Computed values

crystal, symmetry, system, method, remark, result
Ba2H4Pd, Pnma, -, r2SCAN+rVV10, -, total magnetic moment per atom 0.00 Bohr magnetons per atom
Ca2GaZn5, Cmcm, -, r2SCAN, -, lightness (L*) 86; CIE 1976 a* coordinate -2; b* 8; chroma C* 8
Al4CoIrRh2(11-20) surface, R-3m, 6.2 Å film, r2SCAN+rVV10, doubtful, density of states within about 0.2 eV of the Fermi energy 0.369 states/eV per atom; near-EF spin polarization -9.89 %
N2OSrW, P1, -, r2SCAN, -, me* at 23° from [111] 0.32 m₀; me* at 23° from [1−1−1] 0.60 m₀; effective mass of electrons (24° from the normal to the a–c plane) 13 m₀
B4Bi2CaO10, P-1, -, r2SCAN, -, bulk elastic modulus 65 GPa
Cr4Mo3V2(10-10) surface, P-3m1, 10.9 Å film, HSEsol, -, electron work function 4.16 eV
AgMgPdSn, F-43m, -, r2SCAN, -, density of states at the Fermi level with spin-orbit coupling 0.24 per eV per atom
HfTa2Ir9, P4/mmm, -, r2SCAN, -, imaginary dielectric function ε2 (interband only) at 3 eV 33; imaginary dielectric function ε2 (interband only) at 5 eV 14